According to HSE06, InSBr [P21/c] has a calculated energy band gap of 3.51 eV. According to r²SCAN and r²SCAN+rVV10, Hg2GeSe4 [I-4] has a static εr of 17.2.